Simulation summary

Task: estimate the SevenNet-0 (machine-learned potential) result for Hf3V2C3N2 (I4/mmm).
Answer: conventional cell volume (20 atoms) 223.3 Å³ and volume per atom 11.17 Å³

Task: estimate the r2SCAN result for Y3Ni3Si (C2/m, No. 12).
Answer: cell volume V 534.8 Å³ and number of formula units Z 4

Task: estimate the r2SCAN result for B2 TiRu.
Answer: conventional cell volume 28.96 Å³, number of formula units Z 1 and volume per atom 14.48 Å³

Q: What does PET-OMAD-S (machine-learned potential) give for Mg2Zn2S3Se (R3m, No. 160)?
A: The cell volume V (hexagonal axes) is 518.2 Å³ and the number of formula units Z is 3.

Task: estimate the r2SCAN+rVV10 result for HgZnCr2O8 (C2/m, No. 12).
Answer: conventional cell volume 314.2 Å³, number of atoms in the cell 24 and volume per atom 13.09 Å³

Task: estimate the PBEsol result for B2 NiMn (Pm-3m).
Answer: cell volume 23.60 Å³, number of formula units Z 1 and volume per atom 11.80 Å³

Task: estimate the PET-OMat-S (machine-learned potential) result for CdPbHg4Zn2Te8 (Cm, No. 8).
Answer: cell volume V (Z = 2) 1134 Å³

Task: estimate the HSE06 result for TiNi5 (C2/m, No. 12).
Answer: unit cell volume (Z = 2) 132.8 Å³ and volume per atom 11.07 Å³

Q: What does PBEsol give for Co (Fm-3m, No. 225)?
A: The unit cell volume (4 atoms) is 41.98 Å³.

Q: What does PBE+U give for Na4MnCu3F12 (Im-3m, No. 229)?
A: The unit-cell volume is 530.8 Å³, the number of atoms in the cell is 40 and the volume per atom is 13.27 Å³.

Q: What does PBE give for Na2TaNbO6 (R3, No. 146)?
A: The conventional cell volume (hexagonal axes) is 368.5 Å³, the number of atoms in the cell is 30 and the volume per atom is 12.28 Å³.

Q: What does PET-MAD-S 1.6+D3(BJ) (machine-learned potential) give for Li3BiSe3 (R3c, No. 161)?
A: The volume of the unit cell (hexagonal axes) is 929.5 Å³ and the number of atoms in the cell is 42.

Q: What does PBEsol give for Al3As2Sb (Imm2)?
A: The cell volume V is 298.8 Å³ and the number of formula units Z is 2.

Task: estimate the r2SCAN result for Sc2CoNi (P4/mmm, No. 123).
Answer: volume of the unit cell (Z = 1) 62.32 Å³

Task: estimate the r2SCAN result for YAu2Al3 (P6/mmm).
Answer: cell volume (Z = 1) 111.4 Å³

Q: What does r2SCAN give for La7Pt2S2 (Imm2)?
A: The unit cell volume (22 atoms) is 627.9 Å³.